compound	symmetry	method	remark	result
S2W	P6_3/mmc, No. 194	vdW-DF-cx	-	unit-cell volume (6 atoms) 106.4 Å³; volume per atom 17.73 Å³
F2OPt	P2_1/c, No. 14	r²SCAN+rVV10	-	unit-cell volume 182.7 Å³; number of formula units Z 4
O9Pb3TiZr2	Cmmm, No. 65	DFT (LDA)	-	unit-cell volume 396.2 Å³; number of formula units Z 2; volume per atom 13.21 Å³
YScPt2	Amm2	DFT (r2SCAN)	-	unit-cell volume 163.4 Å³; number of formula units Z 2
3C-CSi	-	DFT-PBEsol	-	unit-cell volume 82.66 Å³; number of atoms in the cell 8; volume per atom 10.33 Å³
CrLuRh6	P4/mmm, No. 123	MS0	-	unit-cell volume 114.0 Å³; number of formula units Z 1
AuFe3MnN4	R3m, No. 160	DFT (r2SCAN)	-	unit-cell volume (hexagonal axes, Z = 3) 314.8 Å³
Al2As5Ga2In3P2	Cm, No. 8	DFT-PBEsol	-	unit-cell volume (Z = 2) 677.0 Å³
BaHgO2	P63/mmc	DFT (r2SCAN)	-	unit-cell volume 184.6 Å³; number of formula units Z 2
Sb2Y	P4/nmm, No. 129	DFT-PBEsol	-	unit-cell volume (6 atoms) 160.0 Å³
CdTe	P6_3/mmc, No. 194	PET-OMat-S (machine-learned potential)	-	unit-cell volume 117.2 Å³; number of formula units Z 2; volume per atom 29.29 Å³
NiSn	P6_3/mmc, No. 194	DFT (r2SCAN)	-	unit-cell volume 68.00 Å³; number of atoms in the cell 4; volume per atom 17.00 Å³
FeCoPdCu	Pmmm	SevenNet-l3i5 (machine-learned potential)	doubtful: it relaxed to a cell whose proportions differ from the given one's by over 8%	unit-cell volume 50.65 Å³; number of atoms in the cell 4
MnO(SO4)·H2O	C2/m	DFT (r2SCAN)	-	unit-cell volume (40 atoms) 424.0 Å³
Y2Ir2I	P-6m2	DFT-PBE	-	unit-cell volume 136.0 Å³; number of formula units Z 1
zincblende NNb	-	DFT (r2SCAN)	-	unit-cell volume (Z = 4) 107.1 Å³; volume per atom 13.39 Å³
B2S3	P-62c	optB86b-vdW	-	unit-cell volume (Z = 4) 424.8 Å³
PW	P-6m2, No. 187	PW91	-	unit-cell volume 29.65 Å³; number of formula units Z 1
CuScSe2	P3m1	DFT-PBEsol	doubtful: it relaxed to a cell whose proportions differ from the given one's by over 8%	unit-cell volume 91.17 Å³; number of formula units Z 1
CN3Ta4	P2/m, No. 10	DFT (r2SCAN)	-	unit-cell volume (8 atoms) 85.51 Å³
C2NbTa	P4/mmm, No. 123	revTPSS	-	unit-cell volume 44.37 Å³; number of atoms in the cell 4
HfTi	C2	DFT-PBEsol	-	unit-cell volume (12 atoms) 230.4 Å³; volume per atom 19.20 Å³
LiNaOS	P3m1, No. 156	SevenNet-0 (machine-learned potential)	-	unit-cell volume (Z = 2) 131.6 Å³
RuRh2Co	P4/mmm	MACE-MPA-0 (machine-learned potential)	-	unit-cell volume (Z = 1) 53.99 Å³
AlZr	Pnma, No. 62	rMS-RPBEl	-	unit-cell volume (8 atoms) 156.5 Å³
Al3BSb4	Amm2, No. 38	SevenNet-0 (machine-learned potential)	-	unit-cell volume (Z = 2) 425.2 Å³
Ca3In2Mg3	P-62m, No. 189	PET-OMat-S (machine-learned potential)	-	unit-cell volume (8 atoms) 240.0 Å³
Fe2MgO4	R3m, No. 160	DFT (r2SCAN)	-	unit-cell volume (hexagonal axes) 884.5 Å³; number of formula units Z 12; volume per atom 10.53 Å³
CdLi2Te4Th	P2/m, No. 10	DFT (r2SCAN)	-	unit-cell volume (8 atoms) 235.2 Å³
SnTe	R3m, No. 160	DFT-PBEsol	-	unit-cell volume (hexagonal axes, Z = 3) 186.6 Å³
HfNiO12W3	R-3, No. 148	hybrid DFT (HSE06)	-	unit-cell volume (hexagonal axes) 1910 Å³; number of atoms in the cell 102
Ba4O5Zn	I4, No. 79	MACE-MPA-0 (machine-learned potential)	-	unit-cell volume (20 atoms) 399.7 Å³